First-principles data

compound & symmetry & case & method & remark & result \\
\hline
orthorhombic Eu$_2$PdH$_4$ & Pnma, no. 62 & (0 0 1) face, EuPdH-terminated, with H beneath & r2SCAN & - & Δz of surface H (positive away from the slab center) -0.09 angstrom; Δz of surface Eu (positive away from the slab center) -0.19 angstrom; Δz of surface Pd (positive away from the slab center) -0.28 angstrom \\
tetragonal CrMnCuAu & I$\bar{4}$m2, no. 119 & - & r2SCAN & - & plasma frequency 5.23 eV; √⟨v_F²⟩ 6.01 ×10⁵ m/s; λ × ρ$_0$ 11.5 ×10⁻¹⁶ Ω m²; lowest plasma frequency ω$_p$ 4.87 eV; max. plasma freq. 5.88 eV; electrical resistivity times electron mean free path (ρ·λ) for transport along the best axis 8.93 ×10⁻¹⁶ Ω m² \\
CoGaNbO6 & P21/c & - & r2SCAN+U & - & magnetization M 0.00 μ_B/atom \\
BiScO$_3$–SrHfO$_3$ heterointerface (substrate: SrHfO$_3$(001)) & - & - & a dielectric-dependent hybrid+SOC & this method failed a lab check: barrier for electrons & conduction band offset ΔE$_c$ (positive if lower in the first layer) 1.878 eV \\
tetragonal YHf$_4$Ru$_5$ & P4/mmm, no. 123 & - & r2SCAN & - & mean Bader charge on yttrium atoms 1.51 e; mean Bader charge on hafnium atoms 1.59 e; mean Bader charge on ruthenium atoms -1.57 e \\
211 MAX phase Zr$_2$AlC & - & - & r2SCAN & - & product of resistivity and electron mean free path along the least favourable axis 63.0 ×10⁻¹⁶ Ω m² \\
a-Al-Si-Ti-O (cation ratio Al:Si:Ti = 61:25:14) & - & - & r2SCAN+rVV10 & a learned potential made the glass & optical relative permittivity ε$_{opt}$ 2.93; relative permittivity ε$_r$ (static) 8.44 \\
monoclinic Ba$_4$PI$_4$Br & C2/m, no. 12 & - & r2SCAN & - & V/N 46.5 Å³ per atom \\
orthorhombic Si$_5$As$_2$ & Cmcm, no. 63 & - & r2SCAN & - & magnetization M 0.00 μ_B/atom \\
monoclinic Ag$_2$Ga$_2$Se$_3$S & C2, no. 5 & - & r2SCAN & - & elastic constant C$_{44}$ 25.1 GPa; elastic constant C$_{55}$ 14.2 GPa; elastic constant C$_{66}$ 27.5 GPa; elastic constant C$_{15}$ -10.9 GPa; elastic constant C$_{25}$ -1.0 GPa; elastic constant C$_{35}$ -1.7 GPa \\
tetragonal LaPoCl & P4/nmm, no. 129 & - & r2SCAN+rVV10 & - & distance to the convex hull 0.0 meV atom⁻¹; cohesive energy of the solid 4.85 eV/atom; density 7.17 g/cc; formation energy with SOC -2.125 eV/atom \\
cubic Y$_4$Ru$_3$ & I$\bar{4}$3m, no. 217 & - & r2SCAN & - & volume-normalized absorption cross section of a small nanosphere in water (400–700 nm) 14 μm²/μm³; volume-normalized absorption cross section of a small nanosphere in water (700–1350 nm) 5.7 μm²/μm³ \\
hexagonal CaCdSn & P6$_3$mc, no. 186 & fixed SrCdSn cell & r2SCAN & - & mean density of states in a window of roughly ±0.2 eV centred on E$_F$ 0.084 states/eV per atom \\
orthorhombic La$_2$Ni$_2$In & Cmmm, no. 65 & - & r2SCAN & - & mean La Bader volume 23.1 Å3; mean Ni Bader volume 18.7 Å3; mean In Bader volume 32.1 Å3 \\
monoclinic Cd$_2$Zn$_2$TeSe$_3$ & C2, no. 5 & - & r2SCAN+SOC & - & S$_{undoped}$(600 K) -720 uV/K; S$_{undoped}$(900 K) -476 uV/K \\
CaF2-type NiSi$_2$ & - & for T = 600 K & r2SCAN & - & median free path ℓ of the phonons that carry heat 13 nm; median heat-carrier speed 3.9 km s⁻¹; thermal-conductivity-weighted median phonon lifetime 3.0 ps \\
Cu$_2$HgSiSe$_3$S & Pmn2$_1$, no. 31 & randomly substituted solid solution & HSE06 & - & calculated band gap bowing parameter 0.01 eV \\
rhombohedral Sn$_3$TeSe$_8$ & R$\bar{3}$m, no. 166 & for T = 300 K & r2SCAN+rVV10 & - & ω at 50% κ$_{ph}$ accumulation (100 nm grains) 44 cm-1; ω at 90% κ$_{ph}$ accumulation (100 nm grains) 106 cm-1 \\
orthorhombic In$_2$SnTeO$_8$ & Cmmm, no. 65 & - & r2SCAN & - & electron occupation of the 5s subshell per indium atom 0.5; In 5s-band center vs. VBM (occupied states) -5.10 eV; electron occupation of the 5p subshell per indium atom 0.7; In 5p-band center vs. VBM (occupied states) -3.41 eV; electron occupation of the 5s subshell per tin atom 0.7; Sn 5s-band center vs. VBM (occupied states) -6.41 eV \\
thortveitite (Sc2Si2O7) & C2/m & Sc on Si's site & r2SCAN with HSE06 band edges & - & (+1/0) charge transition level below the CBM 6.21 eV; (0/−1) charge transition level above the VBM 1.27 eV; (0/−1) charge transition level below the CBM 5.12 eV \\
tetragonal BaCuAgSn$_2$ & I$\bar{4}$m2, no. 119 & - & r2SCAN & - & ε$_2$ at 0.5 eV excluding the intraband (Drude) term 21; ε$_2$ at 0.75 eV excluding the intraband (Drude) term 11; ε$_2$ at 1 eV excluding the intraband (Drude) term 10; ε$_2$ at 1.25 eV excluding the intraband (Drude) term 8.6; ε$_2$ at 1.5 eV excluding the intraband (Drude) term 9.1; ε$_2$ at 2 eV excluding the intraband (Drude) term 13 \\
Hf3TeCl7 & Cm & - & HSE06 & - & calculated smallest direct band-gap energy E$_g$,dir 1.02 eV; calculated E$_{gap}$ with SO coupling 0.99 eV \\
cubic ZnSe (100)/cubic BaO (100) junction & - & - & r2SCAN+rVV10 & - & ideal work of separation 1.11 J/m2; minimum distance across the interface d$_{min}$ 1.94 angstrom; potential step due to the interface dipole 2.61 eV \\
Si_Ga substitutional defect at the interface between Au(001) and GaAs(001) & - & at a coverage of 1.56 × 10¹⁴ atoms cm⁻² & r2SCAN & the reference site may not be converged; a lone dopant may differ; an idealized interface; this method failed its lab check on Si and Ge & dopant energy at the interface relative to that in bulk GaAs -1.13 eV \\
monoclinic Hg$_3$VO$_2$F$_6$ & C2/m, no. 12 & - & r2SCAN+U+rVV10 & - & minimum V–F interatomic distance 1.84 angstrom; minimum Hg–O interatomic distance 2.08 angstrom \\
tetragonal LaOF & P4/nmm, no. 129 & fluorine-site vacancy & DD-RSH-CAM & further charges may be stable & (+1/0) charge transition level above the VBM 5.51 eV; (+1/0) charge transition level below the CBM 2.55 eV; (0/−1) charge transition level above the VBM 6.44 eV; (0/−1) charge transition level below the CBM 1.62 eV \\
Zr3PdNi3P4 & Pm & - & PBEsol & - & mean density of states in a window of roughly ±0.4 eV centred on E$_F$ 0.367 states/eV per atom \\
trigonal GeAsSe & P$\bar{3}$m1, no. 164 & - & r2SCAN+D4 & - & magnetization M 0.00 μ_B/atom \\
L12 Pt$_3$In & - & uniaxially strained by +1.5% along [111] & PET-OMAD-S (machine-learned potential) & - & lowest optical phonon frequency at Γ (imaginary shown as negative) 102.6 cm-1 \\
monoclinic Fe$_2$Ni$_2$PdPt$_2$ & C2/m, no. 12 & - & r2SCAN & - & elastic constant C$_{11}$ 284 GPa; elastic constant C$_{12}$ 185 GPa; elastic constant C$_{13}$ 147 GPa; elastic constant C$_{22}$ 254 GPa; elastic constant C$_{23}$ 186 GPa; elastic constant C$_{33}$ 299 GPa \\
GeV4Te4S4 & F-43m & - & r2SCAN & - & elastic constant C$_{11}$ 67.4 GPa; elastic constant C$_{12}$ 26.9 GPa; elastic constant C$_{44}$ 35.9 GPa \\
orthorhombic BiCuPtS$_3$ & P2$_1$2$_1$2$_1$, no. 19 & hole carriers & r2SCAN+SOC & The undoped crystal's own electrons and holes change the coefficient by 10 μV/K or more up to 10¹⁹ per cm³ at 600 K and up to 10²⁰ at 900 K, and the second set's often at heavier doping and lower temperature too. Those values, of which some even have their sign reversed, hang on the gap, and on giving electrons and holes the same relaxation time. r2SCAN usually makes a gap too narrow & thermoelectric power at room temperature and a carrier density of 1e+18 cm⁻³ 583 uV/K; thermoelectric power at room temperature and a carrier density of 1e+19 cm⁻³ 388 uV/K; thermoelectric power at room temperature and a carrier density of 1e+20 cm⁻³ 211 uV/K; thermoelectric power at room temperature and a carrier density of 1e+21 cm⁻³ 81 uV/K \\